Zr3Rh4Ga8 (Fm-3m), (331) surface by r²SCAN -> specific surface energy 1.54 J m⁻²